DFT results

Q: What does r²SCAN+U give for LaNiInRuO₆ (space group P-1)?
A: The cell volume is 236.4 Å³, the number of formula units Z is 2 and the volume per atom is 11.82 Å³.

Q: What does GGA-PBEsol give for Ca6SbP5 (space group P31m)?
A: The cell volume (12 atoms) is 298.2 Å³.

Task: estimate the r²SCAN result for BiCuPtS₃ (space group P2₁2₁2₁).
Answer: cell volume 485.3 Å³, number of formula units Z 4 and volume per atom 20.22 Å³

Q: What does HSE give for Nb2VC3 (space group P-3m1)?
A: The cell volume is 61.61 Å³ and the number of atoms in the cell is 6.

Task: estimate the GGA-PBEsol result for CuFeBi (space group P4/nmm).
Answer: cell volume 100.8 Å³, number of formula units Z 2 and volume per atom 16.79 Å³

Task: estimate the GGA-PBEsol result for IrGe (space group Pnma).
Answer: cell volume (8 atoms) 123.2 Å³ and volume per atom 15.40 Å³

Q: What does r²SCAN give for IrAlO₄ (space group I4₁md)?
A: The cell volume is 233.4 Å³ and the number of formula units Z is 4.

Q: What does r²SCAN give for Li₃ZnGa₂ (space group I4₁/amd)?
A: The cell volume (Z = 4) is 343.4 Å³ and the volume per atom is 14.31 Å³.

Task: estimate the r²SCAN+rVV10 result for Cu₂WTe₄ (space group Pban).
Answer: cell volume 391.7 Å³ and number of atoms in the cell 14

Task: estimate the r²SCAN result for TaFe (space group Pm-3m).
Answer: cell volume 28.70 Å³ and number of formula units Z 1

Task: estimate the GGA-PBEsol result for Cr3Mo5 (space group Im-3m).
Answer: cell volume 221.6 Å³ and number of formula units Z 2

Task: estimate the r²SCAN result for PbCdSn₂TeSe₃ (space group Pmmm).
Answer: cell volume 223.4 Å³, number of atoms in the cell 8 and volume per atom 27.92 Å³

Task: estimate the r²SCAN result for 6H-SrMnO3 (space group P63/mmc).
Answer: cell volume 339.6 Å³ and number of atoms in the cell 30

Q: What does r²SCAN+rVV10 give for Al2TeO6 (space group P-31m)?
A: The cell volume (Z = 1) is 82.89 Å³.

Task: estimate the GGA-PBEsol result for Li (space group Fm-3m).
Answer: cell volume 79.95 Å³ and number of atoms in the cell 4

Task: estimate the r²SCAN+U result for BaCo₂V₂O₈ (space group R-3).
Answer: cell volume (hexagonal axes, 39 atoms) 501.9 Å³

Task: estimate the GGA-PBE result for Al₅PAs₄ (space group I-4m2).
Answer: cell volume 459.6 Å³ and number of atoms in the cell 20

Task: estimate the vdW-DF-cx result for ZnCdTe₂ (space group P-4m2).
Answer: cell volume 127.9 Å³ and number of atoms in the cell 4

Q: What does PBE+rVV10L give for Cd₃P₂ (space group Pn-3m)?
A: The cell volume (10 atoms) is 240.7 Å³.

Task: estimate the r²SCAN result for Na₂TiF₆ (space group P-31m).
Answer: cell volume (9 atoms) 113.6 Å³

Q: What does HSE12s+SOC give for AlGeSb (space group P-3m1)?
A: The cell volume (6 atoms) is 165.6 Å³ and the volume per atom is 27.61 Å³.

Task: estimate the DFT-LDA result for W₃Mo (space group Pm-3m).
Answer: cell volume (4 atoms) 62.33 Å³ and volume per atom 15.58 Å³

Task: estimate the r²SCAN result for La₇Pd₂Zn (space group P4/mbm).
Answer: cell volume 616.0 Å³, number of atoms in the cell 20 and volume per atom 30.80 Å³

Q: What does r²SCAN give for Zr₂Nb₂C₃ (space group C2/m)?
A: The cell volume is 193.2 Å³, the number of atoms in the cell is 14 and the volume per atom is 13.80 Å³.

Task: estimate the MACE-MPA-0 (machine-learned potential) result for TlAlSe₂ (space group I4/mcm).
Answer: cell volume (Z = 4) 441.5 Å³

Q: What does r²SCAN give for Co₂PtAl₄ (space group Cm)?
A: The cell volume is 183.4 Å³ and the number of formula units Z is 2.

Task: estimate the AM05 result for Zr₂VMo (space group Fm-3m) (remark: not the ground state).
Answer: cell volume (Z = 4) 289.4 Å³

Q: What does SCAN+rVV10 give for Cd3Mg3S5Te (space group P3m1)?
A: The cell volume is 300.1 Å³ and the number of formula units Z is 1.

Q: What does r²SCAN+rVV10 give for CsNaTl2Cl4 (space group Imma)?
A: The cell volume is 1034 Å³, the number of atoms in the cell is 32 and the volume per atom is 32.31 Å³.

Q: What does r²SCAN give for GaAlIn₂PAs₃ (space group Pmm2)?
A: The cell volume is 198.6 Å³, the number of formula units Z is 1 and the volume per atom is 24.83 Å³.

Task: estimate the r²SCAN result for Mn₅Rh₆Sb (space group Immm).
Answer: cell volume (24 atoms) 346.6 Å³

Q: What does GGA-PBEsol give for LaMnGa₂ (space group P4/mmm)?
A: The cell volume is 75.27 Å³ and the number of atoms in the cell is 4.